Calculated properties

Calculations on Mn12N5 in P-31m with r2SCAN yield a magnetic polarization J of 0.012 T and a spin polarization at the Fermi level of 4 %. With r2SCAN, we obtain for NbWFe4 in P-3m1 a magnetic polarization J of 1.41 T and a spin polarization at the Fermi level of 29 %. With r2SCAN+rVV10, we obtain for EuYb2SbI3 in P4/mmm a magnetic polarization J of 0.32 T and a spin polarization at the Fermi level of 61 %. With r2SCAN, we obtain for Ba5Sr3 in Pmm2 a magnetic polarization J of 0.003 T. Calculations on Ba3Mg2 in P-3m1 with r2SCAN yield a magnetic polarization J of 0.027 T and a spin polarization at the Fermi level of 11 %. Calculations on MgTiNi14 in P4/mmm with r2SCAN yield a magnetic polarization J of 0.52 T and a spin polarization at the Fermi level of -75 %. With r2SCAN, we obtain for MnCo2GaN in P4/mmm a magnetic polarization J of 1.10 T and a spin polarization at the Fermi level of -56 %. Calculations on Sc4Ga3Al in Pmm2 with r2SCAN yield a magnetic polarization J of 0.052 T and a spin polarization at the Fermi level of 15 %. With r2SCAN, we obtain for Zr2V4Co3N3 in C2/c a magnetic polarization J of 0.17 T and a spin polarization at the Fermi level of -2 %. Calculations on ScZr2Rh2 in Cmcm with r2SCAN yield a magnetic polarization J of 0.038 T and a spin polarization at the Fermi level of -6 %. Calculations on Sr4Th3UN8 in R-3m with r2SCAN yield a magnetic polarization J of 0.052 T and a spin polarization at the Fermi level of 45 %. With r2SCAN, we obtain for CaRu2 in P6_3/mmc a magnetic polarization J of 0.22 T and a spin polarization at the Fermi level of -10 %.